{"formula": "Li3Cu4SnO8", "sg": "C2/m", "xc": "r2SCAN", "E above hull [meV atom⁻¹]": 53, "cohesive energy per atom [eV per atom]": 4.22, "density of states at the Fermi level [per eV per atom]": 0.11, "bare Sommerfeld coefficient [mJ/(mol K²)]": 4.3, "D_calc [g/cm^3]": 5.58, "formation energy E_f calculated with spin–orbit coupling (SOC) [eV per atom]": -1.328}
{"formula": "monoclinic SnMoSe4 (tin molybdenum selenide)", "sg": "Cm", "xc": "PBEsol+DMFT", "linear specific heat coefficient γ [mJ/(mol K²)]": 6.924}
{"formula": "MgZr4In5", "sg": "P4/mmm", "xc": "r2SCAN", "E above hull [meV atom⁻¹]": 50, "cohesive energy per atom [eV per atom]": 4.01, "density of states at the Fermi level [per eV per atom]": 0.52, "bare Sommerfeld coefficient [mJ/(mol K²)]": 12.4, "D_calc [g/cm^3]": 7.26}
{"formula": "tetragonal BaMg2Sb2 (barium magnesium antimonide)", "sg": "I4/mmm", "xc": "r2SCAN", "entropy at 298.15 K [J/(mol K)]": 203.55}
{"formula": "rhombohedral Sr3NiPtO6 (strontium nickel platinum oxide)", "sg": "R-3c", "xc": "r²SCAN+U", "constant-volume heat capacity (Cv, 50 K) [J/(mol K)]": 43, "constant-volume heat capacity (Cv, 100 K) [J/(mol K)]": 113, "constant-volume heat capacity (Cv, 200 K) [J/(mol K)]": 191, "constant-volume heat capacity (Cv, 298 K) [J/(mol K)]": 228, "constant-volume heat capacity (Cv, 600 K) [J/(mol K)]": 261, "constant-volume heat capacity (Cv, 1000 K) [J/(mol K)]": 270}
{"formula": "orthorhombic ordered In0.5Al0.5N", "sg": "Pna2_1", "xc": "r2SCAN", "50 K vibrational entropy [J/(mol K)]": 1.8, "100 K vibrational entropy [J/(mol K)]": 7.4, "200 K vibrational entropy [J/(mol K)]": 20.0, "298 K vibrational entropy [J/(mol K)]": 32.0, "600 K vibrational entropy [J/(mol K)]": 60.2, "1000 K vibrational entropy [J/(mol K)]": 84.0}
{"formula": "cubic intermetallic Nb15In", "sg": "Pm-3m", "case": "[001]–[110] shear strain: +4.5%", "xc": "PBEsol+DMFT", "linear specific heat coefficient γ [mJ/(mol K²)]": 48.80}
{"formula": "hexagonal Ti4ZnGaN2 (titanium zinc gallium nitride)", "sg": "P-6m2", "xc": "r2SCAN", "E above hull [meV atom⁻¹]": 17, "cohesive energy per atom [eV per atom]": 5.31, "density of states at the Fermi level [per eV per atom]": 0.42, "bare Sommerfeld coefficient [mJ/(mol K²)]": 7.92, "D_calc [g/cm^3]": 5.69}
{"formula": "orthorhombic intermetallic MnPd2Zn", "sg": "Pmmm", "xc": "r2SCAN", "E above hull [meV atom⁻¹]": 8, "cohesive energy per atom [eV per atom]": 3.79, "density of states at the Fermi level [per eV per atom]": 0.22, "bare Sommerfeld coefficient [mJ/(mol K²)]": 2.04, "D_calc [g/cm^3]": 9.63}
{"formula": "tetragonal intermetallic FeBi2", "sg": "I4/mcm", "xc": "a learned potential, harmonic, on a structure that the potential relaxed and DFT didn't", "edge ratio ν_high/ν_low of the lowest-lying vibrational band gap predicted by an ML potential (1 for a gapless spectrum)": 1, "MLIP zero-point energy E_ZPE [meV atom⁻¹]": 15.1, "vibrational entropy at 298 K from a machine-learning potential [J/(mol K)]": 151.8}
{"formula": "Sm-type Li", "xc": "r²SCAN with the coupling to phonons", "electronic heat capacity coefficient calculated with r2SCAN, after any correction for spin-orbit interaction [mJ/(mol K²)]": 1.51, "experimental value": "Li (bcc, Im-3m): Sommerfeld coefficient 1.63 mJ/(mol K²)"}
{"formula": "orthorhombic MgRu2P (magnesium ruthenium phosphide)", "sg": "Cmcm", "xc": "PBEsol+DMFT", "linear specific heat coefficient γ [mJ/(mol K²)]": 5.500}
{"formula": "U2Co3Al9", "sg": "Cmcm", "xc": "r2SCAN", "E above hull [meV atom⁻¹]": 21, "cohesive energy per atom [eV per atom]": 4.48, "density of states at the Fermi level [per eV per atom]": 0.35, "bare Sommerfeld coefficient [mJ/(mol K²)]": 11.5, "D_calc [g/cm^3]": 6.79, "formation energy E_f calculated with spin–orbit coupling (SOC) [eV per atom]": -0.386}
{"formula": "triclinic Li2CoW2O8 (lithium cobalt tungsten oxide)", "sg": "P-1", "xc": "r²SCAN+U", "constant-volume heat capacity (Cv, 50 K) [J/(mol K)]": 30, "constant-volume heat capacity (Cv, 100 K) [J/(mol K)]": 88, "constant-volume heat capacity (Cv, 200 K) [J/(mol K)]": 186, "constant-volume heat capacity (Cv, 298 K) [J/(mol K)]": 238, "constant-volume heat capacity (Cv, 600 K) [J/(mol K)]": 296, "constant-volume heat capacity (Cv, 1000 K) [J/(mol K)]": 313}
{"formula": "monoclinic AgSnO5P", "sg": "C2/c", "xc": "r2SCAN", "50 K vibrational entropy [J/(mol K)]": 18.4, "100 K vibrational entropy [J/(mol K)]": 52.0, "200 K vibrational entropy [J/(mol K)]": 113.6, "298 K vibrational entropy [J/(mol K)]": 164.8, "600 K vibrational entropy [J/(mol K)]": 277.6, "1000 K vibrational entropy [J/(mol K)]": 372.0}
{"formula": "monoclinic YTa3N6 (yttrium tantalum nitride)", "sg": "P2_1/m", "xc": "r²SCAN+rVV10, harmonic, at constant volume", "C_v (r2SCAN, harmonic, T = 298 K) [J/(mol K)]": 182}
{"formula": "hexagonal ordered Ti0.5Zr0.5B2", "sg": "P6/mmm", "xc": "PBEsol", "softest optical mode frequency at q = 0 (negative if unstable) [cm-1]": 255.4, "isotropically averaged linear thermal expansion coefficient (TEC) at 300 K [×10⁻⁶ K⁻¹]": 4.674, "in-plane (⊥ c) coefficient of linear thermal expansion at 300 K [×10⁻⁶ K⁻¹]": 3.843, "CTE ∥ c at 300 K [×10⁻⁶ K⁻¹]": 6.336, "Grüneisen parameter at 300 K": 1.302, "constant-pressure heat capacity at 300 K [J/(mol K)]": 46.11}
{"formula": "tetragonal Bi2EuO4At", "sg": "P4/mmm", "xc": "r2SCAN", "E above hull [meV atom⁻¹]": 0.0, "density of states at the Fermi level [per eV per atom]": 0.20, "bare Sommerfeld coefficient [mJ/(mol K²)]": 3.84, "D_calc [g/cm^3]": 9.02, "formation energy E_f calculated with spin–orbit coupling (SOC) [eV per atom]": -1.714}
{"formula": "tetragonal intermetallic CoPd5Cu4", "sg": "P4/mmm", "xc": "r2SCAN", "E above hull [meV atom⁻¹]": 17, "cohesive energy per atom [eV per atom]": 4.17, "density of states at the Fermi level [per eV per atom]": 0.47, "bare Sommerfeld coefficient [mJ/(mol K²)]": 11.0, "D_calc [g/cm^3]": 10.57}
{"formula": "cubic intermetallic LaMgAgZn", "sg": "F-43m", "xc": "r2SCAN", "E above hull [meV atom⁻¹]": 5, "cohesive energy per atom [eV per atom]": 2.80, "density of states at the Fermi level [per eV per atom]": 0.48, "bare Sommerfeld coefficient [mJ/(mol K²)]": 4.48, "D_calc [g/cm^3]": 6.12}
{"formula": "LaBO3", "sg": "Pnma", "xc": "r2SCAN", "50 K vibrational entropy [J/(mol K)]": 6.0, "100 K vibrational entropy [J/(mol K)]": 24.5, "200 K vibrational entropy [J/(mol K)]": 62.5, "298 K vibrational entropy [J/(mol K)]": 92.5, "600 K vibrational entropy [J/(mol K)]": 159.5, "1000 K vibrational entropy [J/(mol K)]": 217.5}
{"formula": "rhombohedral Pt6Ba2SiAs", "sg": "R-3m", "xc": "r2SCAN", "E above hull [meV atom⁻¹]": 47, "cohesive energy per atom [eV per atom]": 5.39, "density of states at the Fermi level [per eV per atom]": 0.38, "bare Sommerfeld coefficient [mJ/(mol K²)]": 8.9, "D_calc [g/cm^3]": 12.08, "formation energy E_f calculated with spin–orbit coupling (SOC) [eV per atom]": -0.767}
{"formula": "delafossite CuGaO2", "sg": "R-3m", "xc": "r2SCAN", "50 K vibrational entropy [J/(mol K)]": 6.0, "100 K vibrational entropy [J/(mol K)]": 22.0, "200 K vibrational entropy [J/(mol K)]": 54.0, "298 K vibrational entropy [J/(mol K)]": 81.6, "600 K vibrational entropy [J/(mol K)]": 141.6, "1000 K vibrational entropy [J/(mol K)]": 190.4, "experimental value": "standard entropy 83.3 J/(mol K) (298 K)"}
{"formula": "Y3Ni13B2", "sg": "P6/mmm", "xc": "r2SCAN", "E above hull [meV atom⁻¹]": 2, "cohesive energy per atom [eV per atom]": 5.14, "density of states at the Fermi level [per eV per atom]": 0.51, "bare Sommerfeld coefficient [mJ/(mol K²)]": 21.8, "D_calc [g/cm^3]": 7.74}